Calculated properties

Crystal  Symmetry  System  Method  Remark  Formation energy E_f [eV]
B2 Ir3  Fdd2  Heᵢ⁰, 30-atom cell, Ir-rich  r2SCAN+SOC  doubtful: it includes the strain energy of another functional's geometry  3.9
Nb3 Zn1  Pm3̄n  Cᵢ⁰, 32-atom cell, Zn-rich  r2SCAN+SOC  doubtful: it includes the strain energy of another functional's geometry  0.6
Ba1 Ca1 Cd1 Sb2  Cmc2₁  Sb_Cd⁰, 30-atom cell, from the pure elements  BLYP  doubtful: it includes the strain energy of another functional's geometry  1.8
eldfellite (NaFeS₂O₈)  -  Fe_S⁰, 36-atom cell, from the pure elements  PBEsol  not the ground state  3.0
Ag2 O11 Ta4  R3̄c  V_Ag⁰, Ag-rich  r2SCAN  -  1.2
As1 Ga1 In2 P2  Pm  V_P⁰ (site 2 of 4), 24-atom cell, from the pure elements  LDA  doubtful: it includes the strain energy of another functional's geometry  2.6
yttrium ruthenate  Fd3̄m  V_O⁰, site 48f at 0.41 0.12 0.12, O-rich  r2SCAN  -  4.1
TaPt3Se8  P-3m1  neutral Pt-on-Se antisite (site 1 of 4), 36-atom cell, from the pure elements  HSE06+D3(BJ)  doubtful: it includes the strain energy of another functional's geometry  2.0
zirconium(IV) iodide  C2/c  V_Zr⁰, 40-atom cell, Zr-rich  r2SCAN+D3(BJ)  -  6.3
Hf1 Mg1 Sc2  R3̄m  Sc_Hf⁰, 36-atom cell, from the pure elements  LDA  doubtful: it includes the strain energy of another functional's geometry  -0.1
Co1 Cu3 Ti4  I4mm  V_Ti⁰ (site 1 of 3), 32-atom cell, from the pure elements  GAM  doubtful: it includes the strain energy of another functional's geometry  3.8
Al1 Ga3 N2 Sb2  P1  V_Ga⁰ (site 1 of 6), 32-atom cell, from the pure elements  r2SCAN  doubtful  0.8
Ta2Mo2Se5Te3  P1  neutral Mo vacancy (site 1 of 2), 24-atom cell, from the pure elements  rev-vdW-DF2  -  3.5
Cu1 Si1 Ti1  Pnma  V_Si⁰, Si-rich  r2SCAN  -  3.0
Fe4 Nb5 Si4  I4/m  Fe_Si⁰, 26-atom cell, from the pure elements  r2SCAN  doubtful: the cells may be in different spin or electronic states, so their differences needn't come from the stated change  1.2
Zr3Pd4Ge2Si2  C2/m  neutral Pd-on-Ge antisite, 33-atom cell, from the pure elements  HSE06  doubtful: it includes the strain energy of another functional's geometry  1.2
Al2 Pt1 Ru1  P4/mmm  V_Al⁰, 32-atom cell, from the pure elements  HSE06  doubtful: it includes the strain energy of another functional's geometry  3.2
Ga1 Ru1 U1  P31m  V_Ru⁰ (next to 3 Ga and 6 U), 27-atom cell, from the pure elements  MACE-MPA-0 (machine-learned potential)  -  1.6
Cr3 Cu2 S8 Sb1  R3̄m  V_Cu⁰, 28-atom cell, from the pure elements  MACE-MPA-0 (machine-learned potential)  -  0.9
Co3 Fe8 O16 Zn1  Cm  V_O⁰, O-rich  r2SCAN+U  -  3.9
Na2 Pt1 Te2  Cmc2₁  V_Na⁰ (7-fold site), 30-atom cell, from the pure elements  PET-MAD-S 1.6+D3(BJ) (machine-learned potential)  -  2.0
Fe6BSi2  P31m  neutral Fe-on-Si antisite, 27-atom cell, from the pure elements  PET-OMat-S (machine-learned potential)  -  1.6
Au4 In4 Sb1 Sn3  P1  V_In⁰ (next to 4 Au, 3 In and 3 Sn), 36-atom cell, from the pure elements  HSE06  doubtful: it includes the strain energy of another functional's geometry  0.6
Al2 As1 Sb1  Pm  Alᵢ⁰, 24-atom cell, from the pure elements  WC  doubtful: it includes the strain energy of another functional's geometry  2.2
magnesium orthovanadate  Cmce  v_V⁰, V-rich  r2SCAN  -  13.2
Co2 Fe5 Ni1  I4/mmm  V_Fe⁰ (next to 8 Fe), 32-atom cell, from the pure elements  optPBE-vdW  doubtful: it includes the strain energy of another functional's geometry  1.5
full-Heusler Co₂FeAl  -  V_Al⁰, Al-rich  r2SCAN  ends as Co on Al's site beside a vacancy of Co  2.9
Al3 As2 Ga1 N2  Pm  Al_Ga⁰, 32-atom cell, from the pure elements  PBEsol  -  -1.0
Al1 Ge1 V6  Pm3̄  Ge_Al⁰, 32-atom cell, from the pure elements  MACE-MPA-0 (machine-learned potential)  -  -0.7
Mo1 Nb2 Ta2 W7  P3m1  V_Nb⁰ (14-fold site), 36-atom cell, from the pure elements  r2SCAN  -  4.5
Al1 As3 In7 Sb5  P3m1  V_Sb⁰ (site 5 of 5), 48-atom cell, from the pure elements  r2SCAN  doubtful  2.4
Ga1 I4 Na3  I4/mmm  Ga_Na⁰ (site 1 of 2), 32-atom cell, from the pure elements  HSE06  doubtful: it includes the strain energy of another functional's geometry  2.1